DFT results

crystal	symmetry	system	functional	result
V$_{5}$P$_{4}$ (vanadium phosphide)	I4/m	-	r2SCAN	shear modulus 83.4 GPa; Young's modulus 205 GPa; Poisson ratio 0.23; density 4.95 g/cm³; hydrostatic bulk modulus 124 GPa; universal anisotropy index 0.83
P63/mmc Ti(0001) on P-1 Mg2V2O7(010)	-	-	r2SCAN+rVV10	shortest distance across 1.90 Å; interface dipole -0.10 eV
MgNiSiO$_{4}$ olivine	-	-	r2SCAN+U	rms displacement along one axis at 298 K (Mg) 0.072 Å; rms displacement along one axis at 298 K (Ni) 0.065 Å; rms displacement along one axis at 298 K (Si) 0.058 Å; rms displacement along one axis at 298 K (O) 0.070 Å
MnZn$_{2}$ intermetallic	I4$_{1}$/amd	-	PBEsol	resistivity at 300 K 20.0 μΩ cm
MgCdSSe	P3m1	(0001) plane strained biaxially by -0.5%	r2SCAN	calculated smallest direct gap 1.943 eV
Ba$_{2}$GdInSe$_{5}$ (barium gadolinium indium selenide)	Cmc2$_{1}$	-	PBE0	formation energy -1.87 eV/atom
Ba5Nb1.5Ta2.5O15	P-3m1	random alloy	r2SCAN	mixing energy -0.3 meV/atom; interaction parameter -0.008 eV per shared site; density 7.30 g/cm³; volume above Vegard's law 0.0 %
CaLa$_{2}$PdIn$_{3}$Ge$_{2}$	Amm2	-	r2SCAN	quadrupole coupling size (La) 15.8 MHz; highest NQR line (La) 3.20 MHz; field gradient Vzz (Pd) 0.52 ×10²¹ V/m²; field gradient's asymmetry (Pd) 0.63; quadrupole coupling size (Pd) 8.26 MHz; highest NQR line (Pd) 2.32 MHz
Sn2TeSe3	Pm	at 600 K	r2SCAN+rVV10	median free path (heat carriers) 13 nm; median speed (heat carriers) 2.1 km/s; median lifetime (heat carriers) 5.4 ps
Y$_{10}$IrAl$_{3}$ intermetallic	P6$_{3}$/mmc	(10-10) slab, outermost layer half a layer of Y, subsurface Y	r2SCAN	outer atoms move out from slab middle (Y) 0.06 Å
IrCo$_{5}$Ag$_{2}$ intermetallic	Amm2	-	PBEsol+DMFT	largest lasting moment of a d shell in the paramagnet 1.671 μB; largest instantaneous moment of a d shell 1.885 μB
pyrophanite (MnTiO$_{3}$)	-	evaluated at temperature T = 300 K	r2SCAN+U	lattice thermal conductivity within one 100 nm grain (a) 5.6 W/(m K); lattice thermal conductivity within one 100 nm grain (b) 5.6 W/(m K); lattice thermal conductivity within one 100 nm grain (c) 4.6 W/(m K)
Cd$_{2}$MgHg$_{2}$ZnS$_{6}$	Cm	-	PET-OMAD-S (machine-learned potential)	volume 23.5 Å³/atom
Li$_{2}$CuTaSe$_{4}$ (lithium copper tantalum selenide)	P-42m	-	r2SCAN+rVV10	hole mass (in the ab plane) 2.0 m_e; hole mass (along c) 1.2 m_e
CaP$_{3}$ (calcium phosphide)	P-1	-	r2SCAN	mean Bader charge (Ca) 1.45 e; mean Bader charge (P) -0.48 e
Cu$_{3}$ZnFe$_{4}$O$_{12}$ (copper zinc iron oxide)	Im-3	-	r2SCAN+U	electrons per atom (filled shells, Cu 3d) 9.1; band centre from the Fermi level (filled shells, Cu 3d) -4.38 eV; electrons per atom (filled shells, Zn 3d) 10; band centre from the Fermi level (filled shells, Zn 3d) -6.27 eV; electrons per atom (filled shells, Fe 3d) 5.6; band centre from the Fermi level (filled shells, Fe 3d) -6.02 eV